Computed values

CaSc2Ni (P4/mmm)
functional: MACE-MPA-0 (machine-learned potential)
unit cell volume: 93.79 Å³
number of atoms in the cell: 4

zirconium tungsten nitride (ZrW2N3) (I4/mmm)
functional: r2SCAN+SOC
unit cell volume (12 atoms): 128.8 Å³

strontium manganese titanium selenide (SrMnTiSe4) (Imma)
functional: PET-OMat-S (machine-learned potential)
unit cell volume (Z = 4): 739.4 Å³

tungsten chromium oxide (W2CrO9) (P4/mmm)
functional: PET-OMat-S (machine-learned potential)
unit cell volume (Z = 1): 168.5 Å³

Hf-Fe-Zn compound Hf4FeZn (P4/mmm)
functional: r2SCAN+rVV10
remark: doubtful: a missing or small moment may come from starting with too little spin, or none
unit cell volume (6 atoms): 109.4 Å³
volume per atom: 18.23 Å³

In4GaBi (Immm)
functional: DFT-r2SCAN
unit cell volume: 656.9 Å³
number of formula units Z: 4

WTiC2 (P31m)
functional: MACE-MPA-0 (machine-learned potential)
unit cell volume: 136.8 Å³
number of atoms in the cell: 12

In2GaAlSbAs2P (Cm)
functional: DFT-PBEsol
unit cell volume: 418.4 Å³
number of formula units Z: 2